Simulation summary

compound	space group	case	theory	remark	result
Mo4S35	P-1, No. 2	-	r2SCAN+D4	-	shear modulus G 13 GPa; modulus of elasticity in tension 33 GPa
Mg4Rh2CuAu	R-3m	-	DFT-r2SCAN	-	4d-projected electron count per Rh site in the occupied bands 9.0; barycentre of the filled part of the Rh 4d band referenced to the Fermi energy -2.12 eV; 3d-projected electron count per Cu site in the occupied bands 9.8; barycentre of the filled part of the Cu 3d band referenced to the Fermi energy -3.20 eV; 5d-projected electron count per Au site in the occupied bands 9.8; barycentre of the filled part of the Au 5d band referenced to the Fermi energy -5.45 eV
Nb16.2Ti14.4O69.4 glass	-	-	r2SCAN+rVV10	a learned potential made the glass	amorphous limit of thermal conductivity (Cahill–Pohl) at 300 K 0.99 W/m-K; Cahill-Pohl minimum thermal conductivity at high temperature 1.1 W/m-K; vL 5.26 km/s; transverse sound speed cT 2.90 km/s
InGaN2	Pmc21, No. 26	positive charge carriers (holes)	HSE06+SOC	-	maximum S²σ/τ at 300 K for abs(S) ≥ 100 μV/K 6.3 ×10¹⁰ W/(m K² s)
ScIn2	Cmmm, No. 65	(131)-oriented surface	RPBE	-	DFT-RPBE adsorption energy Ead of molecularly adsorbed H2 -0.14 eV
Li3PrSb2	P-3m1, No. 164	-	DFT-HSE06	-	intrinsic thermopower at 300 K with a scattering rate proportional to the density of states 119 uV/K; intrinsic thermopower at 600 K with a scattering rate proportional to the density of states 89 uV/K; intrinsic thermopower at 900 K with a scattering rate proportional to the density of states 74 uV/K
ScRhAu4	C2/m, No. 12	-	DFT-r2SCAN	-	shortest Au–Au bond length 2.80 Å; shortest Sc–Rh distance 2.80 Å
Zr3Cu3Al2	P-62m	-	DFT-r2SCAN	-	⟨q_Bader⟩(Zr) 1.31 e; ⟨q_Bader⟩(Cu) -1.57 e; ⟨q_Bader⟩(Al) 0.40 e
La2CuGa4Al3	P-4m2, No. 115	-	DFT-r2SCAN	-	principal component of the electric field gradient at the lanthanum site 4.27 ×10²¹ V/m²; La quadrupolar asymmetry parameter ηQ 0.62; La quadrupolar coupling magnitude 21.3 MHz; La NQR frequency ν_NQR (highest line) 4.37 MHz; principal component of the electric field gradient at the copper site -2.51 ×10²¹ V/m²; Cu quadrupolar asymmetry parameter ηQ 0.00
Al2BiPTe4	P2/m	-	DFT-PBEsol	-	bulk modulus B0 55 GPa
Zr6PdZn	Pm-3	-	DFT-r2SCAN	-	mean atomic volume 20.6 Å^3/atom
RhGaAl2	Cmcm, No. 63	-	DFT-r2SCAN	-	elastic constant C44 56.9 GPa; elastic constant C55 81.3 GPa; elastic constant C66 67.4 GPa
PdAu4Sn	C2/m	+0.75% biaxial strain in the (010) plane	SevenNet-l3i5 (machine-learned potential)	without LO-TO splitting	highest Γ-point phonon frequency 122 cm-1
CrNi9Sn2	P4/mmm, No. 123	-	DFT-r2SCAN	-	magnetization 0.15 T; spin polarization P at the Fermi energy 59 %
SrPS4	P-1	electrons	r2SCAN+SOC	-	(S²σ/τ)_max at T = 300 K 13 ×10¹⁰ W/(m K² s); (S²σ/τ)_max at T = 600 K 18 ×10¹⁰ W/(m K² s); (S²σ/τ)_max at T = 900 K 18 ×10¹⁰ W/(m K² s)
Cs2Fe2VO5(PO4)	C2/m, No. 12	-	r2SCAN+U	-	maximum local magnetic moment 3.95 μB; magnetization 0.00 T; ferromagnetic stabilization energy relative to the lowest competing magnetic order -29 meV per magnetic atom
Mo2Pd6Ag	P-6m2, No. 187	-	DFT-r2SCAN	-	4d-projected electron count per Mo site in the occupied bands 5.1; barycentre of the filled part of the Mo 4d band referenced to the Fermi energy -2.89 eV; 4d-projected electron count per Pd site in the occupied bands 9.3; barycentre of the filled part of the Pd 4d band referenced to the Fermi energy -2.98 eV; 4d-projected electron count per Ag site in the occupied bands 9.9; barycentre of the filled part of the Ag 4d band referenced to the Fermi energy -4.49 eV
Sr3Mn2O7	I4/mmm, No. 139	-	DFT-r2SCAN	-	total magnetic moment per atom 0.00 Bohr magnetons per atom
MgZn4Se2Te3	I-4m2, No. 119	-	SevenNet-0 (machine-learned potential)	without LO-TO splitting	highest Γ-point phonon frequency 267 cm-1
CsKNa2Li12Si4O16	I4/m, No. 87	-	DFT-r2SCAN	-	electron DOS effective mass 0.54 m₀; Nc at 300 K 1e+19 per cm³; energy difference between the first and second conduction bands 0.89 eV; hole mass 5.5 m₀; density of states effective mass of holes 6.7 m₀; NV (300 K) 4.3e+20 per cm³
Na2UTe2O10	C2/m, No. 12	-	DFT-r2SCAN	-	vibrational Helmholtz free energy at 50 K 66 meV atom⁻¹; vibrational Helmholtz free energy at 100 K 64 meV atom⁻¹; vibrational Helmholtz free energy at 200 K 53 meV atom⁻¹; vibrational Helmholtz free energy at 298 K 35 meV atom⁻¹; vibrational Helmholtz free energy at 600 K -58 meV atom⁻¹; vibrational Helmholtz free energy at 1000 K -236 meV atom⁻¹
TiCoAs	Pnma, No. 62	-	r2SCAN+SOC	The undoped crystal's own electrons and holes change the coefficient by 10 μV/K or more up to 10²¹ per cm³ at 300 K, up to 10²¹ at 600 K and up to 10²¹ at 900 K, and the second set's often at heavier doping and lower temperature too. Those values, of which some even have their sign reversed, hang on the overlap, and on giving electrons and holes the same relaxation time. r2SCAN can close a real gap. HSE06 gives these bands no gap	σ/τ at zero doping and T = 300 K 18 ×10¹⁸ per Ω m s; σ/τ at zero doping and T = 600 K 25 ×10¹⁸ per Ω m s; σ/τ at zero doping and T = 900 K 32 ×10¹⁸ per Ω m s
orthorhombic PtSi(100)/TaN(10-11) (P-62m) junction	-	-	r2SCAN+rVV10	-	W_sep 2.60 J/m2; shortest interatomic distance across the interface 1.73 Å; work function difference (PtSi minus TaN) 0.98 eV
monoclinic ZrO2	P21/c	C on O's site next to interstitial F	PBE0	C_O–F_i(+2) can rearrange into a lower defect; C_O–F_i can rearrange into a lower defect; F_i can rearrange into a lower defect	pairing energy (positive means attraction) for (C_O-F_i)[2+] from C_O[3+] + F_i[-] 2.00 eV